{"formula": "Hg3BrF", "sg": "No. 44", "xc": "r2SCAN+rVV10 shifted to the HSE06 gap", "refractive index na at 589 nm": 2.45, "refractive index nb at 589 nm": 3.66, "refractive index nc at 589 nm": 2.37}
{"formula": "Sr3Se2I2", "sg": "No. 12", "xc": "r2SCAN+rVV10 shifted to the HSE06 gap", "RI at 589 nm (42° from the c axis)": 2.06, "RI at 589 nm (vibration direction 34° from a)": 2.08, "refractive index nb at 589 nm": 2.08}
{"formula": "Bi4ZnO9", "sg": "No. 13", "xc": "r2SCAN shifted to the HSE06 gap", "RI at 589 nm (vibration direction 8° from a)": 2.53, "refractive index nb at 589 nm": 2.65, "refractive index at 589 nm nearly normal to the ab plane": 2.70}
{"formula": "C18H20CuN6O10", "sg": "No. 2", "xc": "r2SCAN+rVV10 shifted to the HSE06 gap", "RI at 589 nm (34° from the c axis)": 1.55, "RI at 589 nm (vibration direction 57° from b)": 1.71, "RI at 589 nm (vibration direction 33° from b)": 1.87}
{"formula": "monoclinic niobium oxyphosphate", "sg": "No. 14", "xc": "r2SCAN shifted to the HSE06 gap", "RI (589 nm, ⊥ bc plane)": 1.93, "refractive index nc at 589 nm": 1.95, "refractive index nb at 589 nm": 2.00}
{"formula": "K2Cd(CO3)2", "sg": "No. 166", "xc": "r2SCAN shifted to the HSE06 gap", "ordinary refractive index at 589 nm": 1.69, "refractive index nc at 589 nm": 1.53}
{"formula": "CuScW2O8", "sg": "No. 2", "xc": "r2SCAN shifted to the HSE06 gap", "RI at 589 nm (vibration direction 8° from b)": 2.27, "RI at 589 nm (34° from the c axis)": 2.63, "RI at 589 nm (vibration direction 54° from a)": 2.90}
{"formula": "C7H6N4O2", "sg": "No. 14", "xc": "r2SCAN+rVV10 shifted to the HSE06 gap", "RI at 589 nm (vibration direction 42° from a)": 1.76, "refractive index nb at 589 nm": 1.86, "RI at 589 nm (44° from the c axis)": 2.11}
{"formula": "C14H11N3S2", "sg": "No. 2", "xc": "r2SCAN+rVV10 shifted to the HSE06 gap", "RI at 589 nm (12° from the c axis)": 2.71, "RI at 589 nm (vibration direction 20° from a)": 1.54, "RI at 589 nm (vibration direction 12° from b)": 2.26}
{"formula": "Mg3Ga2Se6", "sg": "R3", "xc": "r2SCAN+rVV10 shifted to the HSE06 gap", "ordinary refractive index at 589 nm": 2.46, "refractive index nc at 589 nm": 2.43}
{"formula": "K2RuCl4F2", "sg": "No. 12", "xc": "r2SCAN shifted to the HSE06 gap", "RI at 589 nm (vibration direction 50° from a)": 1.75, "RI at 589 nm (39° from the c axis)": 1.93, "refractive index nb at 589 nm": 1.94}
{"formula": "C10H14Cl4", "sg": "No. 4", "xc": "r2SCAN+rVV10 shifted to the HSE06 gap", "refractive index nb at 589 nm": 1.66, "n(589 nm) nearly ⊥ bc": 1.67, "RI at 589 nm (7° from the c axis)": 1.78}
{"formula": "NaMn(CO3)(PO4)", "sg": "P21", "xc": "r2SCAN+U shifted to the HSE06 gap", "RI at 589 nm (vibration direction 13° from a)": 1.77, "refractive index nb at 589 nm": 1.79, "RI at 589 nm (15° from the c axis)": 2.02}
{"formula": "Bi2ZnMnO6", "sg": "No. 146", "xc": "r2SCAN+U shifted to the HSE06 gap", "ordinary refractive index at 589 nm": 2.76, "refractive index nc at 589 nm": 2.68}
{"formula": "Rb4U3Si4O17", "sg": "No. 12", "xc": "r2SCAN+U shifted to the HSE06 gap", "refractive index nb at 589 nm": 1.69, "RI (589 nm, ⊥ bc plane)": 1.73, "refractive index nc at 589 nm": 1.89}
{"formula": "LaBN2", "sg": "No. 2", "xc": "r2SCAN shifted to the HSE06 gap", "RI at 589 nm (vibration direction 31° from b)": 2.39, "RI at 589 nm (13° from the c axis)": 2.56, "RI at 589 nm (vibration direction 54° from a)": 2.57}
{"formula": "CaPb2I6", "sg": "No. 166", "xc": "r2SCAN shifted to the HSE06 gap + SOC", "ordinary refractive index at 589 nm": 2.75, "refractive index nc at 589 nm": 2.56}
{"formula": "Ba(NH3)(BH4)2", "sg": "Pnma", "xc": "r2SCAN shifted to the HSE06 gap", "refractive index na at 589 nm": 1.64, "refractive index nb at 589 nm": 1.63, "refractive index nc at 589 nm": 1.64}
{"formula": "Na2TlBr5", "sg": "No. 63", "xc": "r2SCAN+rVV10 shifted to the HSE06 gap", "refractive index na at 589 nm": 2.06, "refractive index nb at 589 nm": 2.26, "refractive index nc at 589 nm": 2.07}
{"formula": "Sn(SO3)2", "sg": "P21/c", "xc": "r2SCAN shifted to the HSE06 gap", "refractive index nc at 589 nm": 1.71, "refractive index nb at 589 nm": 1.79, "RI (589 nm, ⊥ bc plane)": 1.82}
{"formula": "Cs2TeF6", "sg": "P63mc", "xc": "r2SCAN shifted to the HSE06 gap", "ordinary refractive index at 589 nm": 1.60, "refractive index nc at 589 nm": 1.54}
{"formula": "CeSnBr6", "sg": "No. 12", "xc": "r2SCAN+rVV10 shifted to the HSE06 gap", "RI at 589 nm (vibration direction 50° from a)": 2.05, "RI at 589 nm (34° from the c axis)": 2.83, "refractive index nb at 589 nm": 2.16}
{"formula": "TlLaS2", "sg": "No. 166", "xc": "r2SCAN+rVV10 shifted to the HSE06 gap", "ordinary refractive index at 589 nm": 2.70, "refractive index nc at 589 nm": 2.71}
{"formula": "ZnAsF5", "sg": "C2/c", "xc": "r2SCAN shifted to the HSE06 gap", "refractive index nb at 589 nm": 1.54, "RI at 589 nm (vibration direction 33° from a)": 1.60, "RI at 589 nm (46° from the c axis)": 1.66}
{"formula": "Au2P7", "sg": "No. 12", "xc": "r2SCAN shifted to the HSE06 gap", "RI at 589 nm (vibration direction 42° from a)": 4.32, "refractive index nb at 589 nm": 4.45, "RI at 589 nm (24° from the c axis)": 4.67}
{"formula": "CuVF6", "sg": "No. 139", "xc": "r2SCAN shifted to the HSE06 gap", "ordinary refractive index at 589 nm": 1.55, "refractive index nc at 589 nm": 1.60}
{"formula": "C11H6AgNO4", "sg": "No. 2", "xc": "r2SCAN+rVV10 shifted to the HSE06 gap", "RI at 589 nm (vibration direction 25° from a)": 1.68, "RI at 589 nm (vibration direction 32° from b)": 2.03, "RI at 589 nm (26° from the c axis)": 2.29}
{"formula": "SrV3O8", "sg": "C2/m", "xc": "r2SCAN+U shifted to the HSE06 gap", "RI at 589 nm (8° from the c axis)": 2.09, "refractive index nb at 589 nm": 2.14, "n(589 nm) nearly ⊥ bc": 2.17}
{"formula": "C26H32N2", "sg": "No. 2", "xc": "r2SCAN+rVV10 shifted to the HSE06 gap", "RI at 589 nm (vibration direction 46° from a)": 1.61, "RI at 589 nm (vibration direction 49° from b)": 1.99, "RI at 589 nm (33° from the c axis)": 2.12}
{"formula": "Cr2Ti7O17", "sg": "No. 2", "xc": "r2SCAN+U shifted to the HSE06 gap", "RI at 589 nm (vibration direction 22° from b)": 2.41, "RI at 589 nm (36° from the c axis)": 2.47, "RI at 589 nm (vibration direction 56° from a)": 2.58}
{"formula": "CuMg2F6", "sg": "Cmce", "xc": "r2SCAN shifted to the HSE06 gap", "refractive index na at 589 nm": 1.46, "refractive index nb at 589 nm": 1.43, "refractive index nc at 589 nm": 1.44}
{"formula": "FrLi2As", "sg": "No. 59", "xc": "r2SCAN+rVV10 shifted to the HSE06 gap", "refractive index na at 589 nm": 2.76, "refractive index nb at 589 nm": 2.86, "refractive index nc at 589 nm": 3.13}